When the v(Zn)-Sn(In) associate in indium gallium zinc oxide (P2/m) (ordered alloy phase) is calculated with PBE0 (remark: Sn_In–v_Zn can rearrange into a lower defect), the E_bind for Sn(In)^{•} + v(Zn)′′ ⇌ (Sn(In)-v(Zn))′ (energy released on pairing) is 0.71 eV.
We ran r2SCAN on the N(O)-B(Si) associate in α-quartz silicon(IV) oxide (P3221) (remark: B_Si–N_O(+2) has rearranged away from the named sites; the host may rearrange around B_Si–N_O(+2)) and found that its E_bind for B(Si)^{•} + N(O)^{•} ⇌ (B(Si)-N(O))^{••} (energy released on pairing) is 1.91 eV.
We ran HSE06 on the B(C)-B(C) associate in 4H-carborundum and found that its E_bind for B(C)^{×} + B(C)^{•} ⇌ (B(C)-B(C))^{•} (energy released on pairing) is 0.94 eV, its E_bind for B(C)^{×} + B(C)^{×} ⇌ (B(C)-B(C))^{×} (energy released on pairing) is 1.01 eV, its E_bind for B(C)′ + B(C)^{×} ⇌ (B(C)-B(C))′ (energy released on pairing) is 0.52 eV and its E_bind for B(C)′ + B(C)′ ⇌ (B(C)-B(C))′′ (energy released on pairing) is -0.47 eV.
We ran PBE0 on the H(i)-P(Si) associate in beta-trisilicon tetranitride and found that its E_bind for P(Si)^{•} + H(i)^{•} ⇌ (P(Si)-H(i))^{••} (energy released on pairing) is -0.63 eV, its E_bind for P(Si)^{•} + H(i)′ ⇌ (P(Si)-H(i))^{×} (energy released on pairing) is 1.44 eV and its E_bind for P(Si)′ + H(i)′ ⇌ (P(Si)-H(i))′′ (energy released on pairing) is 0.84 eV.
We ran HSE06 on the Cu(i)-Y(Hf) associate in monoclinic hafnium(IV) oxide and found that its E_bind for EF at midgap (energy released on pairing) is 0.34 eV, its E_bind for EF at the CBM (energy released on pairing) is 0.00 eV and its E_bind for neutral pair from neutral constituents (energy released on pairing) is 4.87 eV.
When the H(i)-Si(As) associate in gallium monoarsenide is calculated with HSE06, the E_bind for EF at the VBM (energy released on pairing) is 0.91 eV, the E_bind for EF at midgap (energy released on pairing) is 0.91 eV, the E_bind for EF at the CBM (energy released on pairing) is 0.03 eV and the E_bind for neutral pair from neutral constituents (energy released on pairing) is 2.26 eV.
We ran HSE06 on the Cl(Te)-Cl(Te) associate in zinc telluride and found that its E_bind for EF at the VBM (energy released on pairing) is -0.22 eV and its E_bind for EF at midgap (energy released on pairing) is -0.22 eV.
We ran HSE06 on the v(Si)-In(Si) associate in elemental silicon and found that its E_bind for In(Si)^{×} + v(Si)^{•} ⇌ (In(Si)-v(Si))^{•} (energy released on pairing) is 2.63 eV, its E_bind for In(Si)′ + v(Si)^{•} ⇌ (In(Si)-v(Si))^{×} (energy released on pairing) is 2.41 eV, its E_bind for In(Si)′ + v(Si)^{×} ⇌ (In(Si)-v(Si))′ (energy released on pairing) is 1.95 eV and its E_bind for In(Si)′ + v(Si)′ ⇌ (In(Si)-v(Si))′′ (energy released on pairing) is 1.56 eV.
We ran r2SCAN on C on O's site next to interstitial H in β-Ga2O3 (C2/m) and found that its E_bind for C(O)^{×} + H(i)^{•} ⇌ (C(O)-H(i))^{•} (energy released on pairing) is 0.10 eV and its E_bind for C(O)′′ + H(i)^{•} ⇌ (C(O)-H(i))′ (energy released on pairing) is 2.59 eV.
When the Si(Ga)-As(N) associate in gallium mononitride is calculated with r2SCAN, the E_bind for As(N)^{×} + Si(Ga)^{•} ⇌ (As(N)-Si(Ga))^{•} (energy released on pairing) is -0.08 eV.
We ran PBE0 on the N(O)-C(O) associate in α-aluminum(III) oxide (R-3c) and found that its E_bind for C(O)^{×} + N(O)^{×} ⇌ (C(O)-N(O))^{×} (energy released on pairing) is 2.22 eV.
We ran HSE06 on the v(O)-Si(Zr) associate in monoclinic zirconium(IV) oxide and found that its E_bind for Fermi level at the host's own trapped hole's level (energy released on pairing) is 0.53 eV, its E_bind for EF at midgap (energy released on pairing) is 1.11 eV and its E_bind for neutral pair from neutral constituents (energy released on pairing) is 0.73 eV.